Within GGA-PBEsol, YSc4Pt5 (space group P4/mmm) is found to have a unit-cell volume of 179.6 Å³ and a number of formula units Z of 1.

Within GGA-PBEsol, orthorhombic Hf2BiKO6 (space group Amm2, no. 38) is found to have a unit-cell volume of 278.2 Å³, a number of atoms in the cell of 20 and a volume per atom of 13.91 Å³.

Within r²SCAN, rhombohedral InAu6 (space group R-3, no. 148) is found to have a unit-cell volume (hexagonal axes, Z = 3) of 382.6 Å³.

monoclinic ordered Sn3.5Ge2.5Pb (space group Cm, no. 8) was studied in GGA-PBEsol, where its unit-cell volume (28 atoms) equals 867.5 Å³.

rhombohedral Sn19Zn4Sr3Ba (space group R3m, no. 160) was studied in r2SCAN+rVV10, where its unit-cell volume (hexagonal axes, 81 atoms) equals 2435 Å³ and its volume per atom equals 30.06 Å³.

rhombohedral NbWCN (space group R3m, no. 160) was studied in PET-OMAD-S (machine-learned potential), where its unit-cell volume (hexagonal axes) equals 126.8 Å³ and its number of atoms in the cell equals 12.

NaSrP (space group P4/nmm) was studied in r²SCAN, where its unit-cell volume (6 atoms) equals 153.6 Å³.

orthorhombic AuLa (space group Pnma, no. 62) was studied in PBE0, where its unit-cell volume equals 223.1 Å³ and its number of formula units Z equals 4.

monoclinic ordered MoS0.5SeTe0.5 (space group Pm, no. 6) was studied in r2SCAN+D3(BJ), where its unit-cell volume equals 251.9 Å³ and its number of atoms in the cell equals 12.

orthorhombic Pb3SnIr4 (space group Imm2, no. 44) was studied in MACE-MPA-0 (machine-learned potential), where its unit-cell volume equals 340.1 Å³ and its number of atoms in the cell equals 16.

orthorhombic BS (boron monosulfide) (space group Fmm2, no. 42) was studied in r2SCAN+rVV10, where its unit-cell volume (16 atoms) equals 221.6 Å³.

Within r2SCAN+rVV10, orthorhombic Na5SbS4Cl2 (space group Amm2, no. 38) is found to have a unit-cell volume (24 atoms) of 604.3 Å³ and a volume per atom of 25.18 Å³.

Within GFN1-xTB (tight binding), rhombohedral AlIn3N4 (space group R3m, no. 160) is found to have a unit-cell volume (hexagonal axes) of 386.3 Å³, a number of formula units Z of 3 and a volume per atom of 16.10 Å³.

TiSSe (space group R3m) was studied in PBE+D3(BJ), where its unit-cell volume (hexagonal axes, 9 atoms) equals 175.3 Å³.

Within r2SCAN+rVV10, BaCd2P2 (space group P-3m1) is found to have a unit-cell volume of 126.7 Å³ and a number of formula units Z of 1.

Within r2SCANh, TlLa15In15IrO48 (space group P1) is found to have a unit-cell volume of 1106 Å³, a number of formula units Z of 1 and a volume per atom of 13.83 Å³.

Within AM05, cubic silicon nitride is found to have a unit-cell volume (56 atoms) of 464.2 Å³.

Within PET-OMat-S (machine-learned potential), tetragonal AgZrSc4 (space group P4/mmm, no. 123) is found to have a unit-cell volume of 138.2 Å³ and a number of atoms in the cell of 6.

Within rSCAN, Mg2YPO6 (space group R3) is found to have a unit-cell volume (hexagonal axes) of 304.9 Å³ and a number of formula units Z of 3.

monoclinic C4H2Cl2N2S (space group P21/c, no. 14) was studied in r2SCAN+rVV10, where its unit-cell volume (Z = 4) equals 620.0 Å³.

orthorhombic Li4Cs2AsSb (space group Pmm2, no. 25) was studied in GGA-PBEsol, where its unit-cell volume equals 227.5 Å³ and its number of formula units Z equals 1.

Within rev-vdW-DF2, CrAs2 (space group C2/m) is found to have a unit-cell volume of 187.3 Å³ and a number of atoms in the cell of 12.

Within GGA-PBEsol, Ba2AlSnP (space group P21/m) is found to have a unit-cell volume of 337.5 Å³ and a number of atoms in the cell of 10.

hexagonal MoIn3S2 (space group P-6m2, no. 187) was studied in r2SCAN+rVV10, where its unit-cell volume (Z = 1) equals 133.8 Å³.